First-principles data

rock-salt scandium arsenide by GGA-PBE → unit cell volume 164.7 Å³, number of formula units Z 4
ReVS2Se2 (P-6m2, #187) by rev-vdW-DF2 → unit cell volume (Z = 1) 113.1 Å³
NpSeI (Pmmn, #59) by r2SCAN+rVV10 → unit cell volume (6 atoms) 226.1 Å³, volume per atom 37.68 Å³
Sc2InAl2N5 (I4mm) by HSEsol → unit cell volume 206.2 Å³, number of formula units Z 2, volume per atom 10.31 Å³
Ba2LaNbO6 (I4/m) by r2SCAN+rVV10 → unit cell volume (Z = 2) 320.1 Å³, volume per atom 16.01 Å³
Tl5BiTe4 (C2/m, #12) by HSE → unit cell volume (Z = 2) 740.7 Å³, volume per atom 37.03 Å³
Y3NiZn2Al3 (P-62m, #189) by SevenNet-0 (machine-learned potential) → unit cell volume 176.1 Å³, number of atoms in the cell 9, volume per atom 19.57 Å³
platinum silicide (Pm-3m, #221) by GGA-PBE → unit cell volume (2 atoms) 29.15 Å³, volume per atom 14.58 Å³
LaNi (C2/m) by optB88-vdW → unit cell volume (8 atoms) 198.4 Å³
CoMg8 (P-62m, #189) by PET-OMat-S (machine-learned potential) → unit cell volume 187.8 Å³, number of formula units Z 1, volume per atom 20.86 Å³
CsK3Ge9 (I4mm, #107) by r2SCANh → unit cell volume 834.9 Å³, number of formula units Z 2
EuLi4P3 (P4/mmm) by HSE → unit cell volume 138.1 Å³, number of atoms in the cell 8
CsYHgSe3 (Cmcm, #63) by r²SCAN → unit cell volume (24 atoms) 767.5 Å³, volume per atom 31.98 Å³
Ge4Si5C5 (Cm, #8) by PET-OMat-S (machine-learned potential) → unit cell volume 387.7 Å³, number of atoms in the cell 28, volume per atom 13.85 Å³
NbTa2W3 (Cmm2, #35) by HSE → unit cell volume (Z = 2) 201.4 Å³
spinel CuHf2S4 by r2SCAN+rVV10 → unit cell volume (56 atoms) 1087 Å³